Within r²SCAN, at 300 K with vibrations, Mn6Sn2CN (P4/mmm) is found to have a volume at 300 K with vibrations by r2SCAN of 14.09 Å³ per atom.